DFT results

crystal, space group, system, method, electron effective mass [m_0]
tetragonal PoAlGaS4, I-4, -, optB88-vdW, 0.38
C7H7CoNO6, C2/c, -, r2SCAN+rVV10, 4.10
margarosanite (PbCa2Si3O9), -, -, r2SCAN+rVV10, 1.22
monoclinic Pd4SrBa3Te4, C2, "biaxial ε∥ = -0.75%, (010) plane", r2SCAN, 0.19
monoclinic In2Ag3I5, C2/m, -, r2SCAN, 0.45
tetragonal rubidium tetrachloroplatinate(II), P4/mmm, -, r2SCAN+rVV10, 1.00
K4HBrCl2, P2/m, -, r2SCAN+rVV10, 0.98
monoclinic C6H7NSe3, P21/m, -, r2SCAN+D3(BJ), 1.60